According to r2SCAN+rVV10, SnZnTl2Te4 (space group I-42m, tetragonal) has a mn* parallel to the (001) plane of 0.22 mₑ and a c-axis electron effective mass of 0.16 mₑ.
According to r2SCAN+U+rVV10, CoTl2Cl2F2 (space group C2/m, monoclinic) has a conduction-band effective mass along b of 4.5 mₑ and an a-axis electron effective mass of 40 mₑ.
At the r2SCAN+rVV10 level, KLaPuCl6 (space group P-31c) shows a mn* parallel to the (001) plane of 22 mₑ.
According to DFT-r2SCAN, Ag2CuAuF6 (space group P-1) has a me* along [101] of 2.2 mₑ, an effective electron mass at 9° to the [10−1] direction of 5.5 mₑ and an electron effective mass at 7° from the normal to the ac plane of 27 mₑ.
According to r2SCAN+U, VOF2 (space group P2, monoclinic) has an a-axis electron effective mass of 2.1 mₑ and a conduction-band effective mass along b of 2.3 mₑ.
At the r2SCAN+rVV10 level, NpLiRb2S4 (space group P2/m, monoclinic) shows a conduction-band effective mass along b of 4.2 mₑ and a c-axis electron effective mass of 17 mₑ.
According to r2SCAN+rVV10, C10H8N2S2 (space group C2221, orthorhombic) has an a-axis electron effective mass of 1.8 mₑ, a c-axis electron effective mass of 11 mₑ and a conduction-band effective mass along b of 15 mₑ.
At the r2SCAN+rVV10 level, Tl2SbCl5 (space group C2, monoclinic) shows a conduction-band effective mass along b of 0.19 mₑ and a c-axis electron effective mass of 9.7 mₑ.